First-principles data

We ran r²SCAN on Ca2CuNSe (P4/mmm) and found that its Fröhlich α (electrons) is 1.07, its electron-polaron binding energy E_b is 40 meV, its electron polaron effective mass is 0.48 m_e, its α_h is 1.64, its hole polaron binding energy is 63 meV and its effective mass of the hole polaron is 1.4 m_e.
When Bi₄Sb₂S₉ (C2/c) is calculated with r²SCAN+rVV10 and r²SCAN, the Fröhlich α (electrons) is 0.920, the electron-polaron binding energy E_b is 26 meV, the electron polaron effective mass is 0.34 m_e, the α_h is 1.66, the hole polaron binding energy is 46 meV and the mean LO phonon frequency ω_LO is 27 meV.
We ran r²SCAN+rVV10 and r²SCAN on InGaAsP (R3m) and found that its Fröhlich α (electrons) is 0.085, its electron-polaron binding energy E_b is 3.1 meV, its electron polaron effective mass is 0.064 m_e, its α_h is 0.195, its hole polaron binding energy is 7.1 meV and its effective mass of the hole polaron is 0.36 m_e.
When TlCuZrS₃ (Cmcm) is calculated with r²SCAN, the Fröhlich α (electrons) is 1.81, the electron-polaron binding energy E_b is 50 meV, the electron polaron effective mass is 1.1 m_e, the α_h is 1.90, the hole polaron binding energy is 51 meV and the effective mass of the hole polaron is 1.2 m_e.
We ran r²SCAN+rVV10 and r²SCAN on Mg₂In₂SeS₄ (P-3m1) and found that its Fröhlich α (electrons) is 0.877, its electron-polaron binding energy E_b is 27 meV, its electron polaron effective mass is 0.23 m_e and its mean LO phonon frequency ω_LO is 30 meV.
We ran r²SCAN+rVV10 and r²SCAN on Cd₃BeTe₄ (P-43m) and found that its Fröhlich α (electrons) is 0.337, its electron-polaron binding energy E_b is 7.7 meV, its electron polaron effective mass is 0.14 m_e, its α_h is 0.879, its hole polaron binding energy is 20 meV and its effective mass of the hole polaron is 1.1 m_e.
We ran r²SCAN on HfZr3O8 (P-1) and found that its Fröhlich α (electrons) is 2.97, its electron-polaron binding energy E_b is 254 meV, its electron polaron effective mass is 4.2 m_e and its mean LO phonon frequency ω_LO is 83 meV.
When thallium(I) perchlorate (Pnma) is calculated with r²SCAN, the Fröhlich α (electrons) is 6.52, the α_h is 12.2 and the mean LO phonon frequency ω_LO is 20 meV.